DFT results

Crystal  Space group  Functional  Remark  Result
rhombohedral Ti<sub>2</sub>Ni<sub>2</sub>InSb  R3m, No. 160  r2SCAN  -  cell volume V (hexagonal axes, 36 atoms) 621.0 Å³
hexagonal GeC  P-6m2, No. 187  MACE-MPA-0 (machine-learned potential)  -  cell volume (2 atoms) 23.41 Å³
MgZrIrAl  F-43m  HSE06  -  volume of the conventional unit cell (Z = 4) 262.6 Å³
monoclinic IrTe<sub>2</sub>  C2/m, No. 12  PET-MAD-S 1.6 (machine-learned potential)  -  unit-cell volume 439.1 Å³; number of atoms in the cell 18
trigonal PtCoCu<sub>2</sub>Al<sub>6</sub>  P3m1, No. 156  GAM  -  unit cell volume (10 atoms) 149.0 Å³
trigonal Cd<sub>2</sub>Zn<sub>6</sub>S<sub>5</sub>Te<sub>3</sub>  P3m1, No. 156  Stillinger-Weber (force field)  -  unit cell volume 386.5 Å³; number of formula units Z 1
orthorhombic Sn<sub>2</sub>Si<sub>5</sub>C  Cmm2, No. 35  r2SCAN  -  volume of the unit cell (Z = 2) 326.0 Å³
monoclinic Sn<sub>2</sub>GeN<sub>4</sub>  P2<sub>1</sub>/m, No. 11  MACE-MPA-0+D3(BJ) (machine-learned potential)  -  volume of the unit cell (Z = 2) 213.5 Å³
orthorhombic Dy<sub>2</sub>S<sub>3</sub>  Pnma, No. 62  r²SCAN+D4  -  volume of the conventional unit cell (Z = 4) 424.6 Å³
cubic YSc<sub>3</sub>P<sub>4</sub>  Pm-3m, No. 221  vdW-DF3-opt1  -  unit-cell volume (Z = 1) 154.6 Å³; volume per atom 19.33 Å³
tetragonal YScO<sub>3</sub>  I4/mcm, No. 140  r2SCAN  -  unit cell volume 246.5 Å³; number of formula units Z 4
tetragonal Zn<sub>2</sub>GeVAs<sub>4</sub>  I-42m, No. 121  MACE-MPA-0 (machine-learned potential)  not the ground state  unit cell volume (Z = 2) 372.8 Å³; volume per atom 23.30 Å³
Ba2BeUS5  Cmc21  r²SCAN+rVV10  -  volume of the unit cell 915.5 Å³; number of formula units Z 4
Ba2SrAu  Pmmn  PET-OMat-S (machine-learned potential)  -  cell volume 390.3 Å³; number of formula units Z 2; volume per atom 48.79 Å³
orthorhombic YSbSe<sub>3</sub>  Cmc2<sub>1</sub>, No. 36  r2SCAN  -  cell volume V (Z = 4) 590.2 Å³
tetragonal IrCo<sub>2</sub>GeSi<sub>2</sub>  P4mm, No. 99  MS-PBEl  -  unit cell volume 71.01 Å³; number of formula units Z 1
tetragonal ordered Sr<sub>0.8</sub>Ca<sub>0.2</sub>O  I4/m, No. 87  r2SCAN  -  unit-cell volume (20 atoms) 332.1 Å³
trigonal Cd<sub>3</sub>SeTe<sub>2</sub>  P31m, No. 157  PET-OMat-S+D3(BJ) (machine-learned potential)  -  unit-cell volume (12 atoms) 391.4 Å³
cubic SrPd<sub>7</sub>  Fm-3m, No. 225  PBEsol  -  unit cell volume (32 atoms) 509.6 Å³; volume per atom 15.93 Å³
monoclinic NiPdZn<sub>10</sub>  C2/m, No. 12  HISS  -  conventional cell volume 330.7 Å³; number of formula units Z 2; volume per atom 13.78 Å³
orthorhombic MnCr<sub>2</sub>B<sub>4</sub>  Immm, No. 71  PET-OMat-S (machine-learned potential)  -  unit-cell volume 111.6 Å³; number of atoms in the cell 14; volume per atom 7.969 Å³
tetragonal MgCdSSe  P4/mmm, No. 123  PET-MAD-S 1.6 (machine-learned potential)  -  cell volume 82.38 Å³; number of formula units Z 1
rhombohedral InGaSe<sub>2</sub>  R3m, No. 160  MACE-MPA-0+D3(BJ) (machine-learned potential)  -  volume of the unit cell (hexagonal axes) 330.9 Å³; number of formula units Z 3
tetragonal ScAg<sub>4</sub>  I4/m, No. 87  PBEsol  -  volume of the conventional unit cell 171.8 Å³; number of formula units Z 2
orthorhombic LiHO  Pmc2<sub>1</sub>, No. 26  PBE+D3(BJ)  -  unit cell volume (12 atoms) 92.82 Å³
La10Se19  P42/n  r²SCAN+rVV10  -  unit-cell volume 1532 Å³; number of atoms in the cell 58; volume per atom 26.41 Å³
hexagonal La<sub>2</sub>PtPdP<sub>2</sub>  P-6m2, No. 187  SevenNet-l3i5 (machine-learned potential)  -  unit cell volume 128.2 Å³; number of formula units Z 1
cubic Na<sub>2</sub>Cd<sub>3</sub>Te<sub>4</sub>  P-43m, No. 215  optB88-vdW  -  unit cell volume 320.4 Å³; number of atoms in the cell 9
TiV2S6  P-31m  r²SCAN+rVV10  -  cell volume V (9 atoms) 162.6 Å³
rhombohedral Cd<sub>4</sub>HgSTe<sub>4</sub>  R3m, No. 160  PBEsol  -  unit cell volume (hexagonal axes) 967.2 Å³; number of atoms in the cell 30
tetragonal LaRhGa<sub>5</sub>  P4/mmm, No. 123  WC  -  volume of the conventional unit cell (7 atoms) 133.6 Å³; volume per atom 19.09 Å³
tetragonal LaIr<sub>2</sub>SnSi  P4/nmm, No. 129  r2SCAN  -  unit-cell volume 194.3 Å³; number of formula units Z 2; volume per atom 19.43 Å³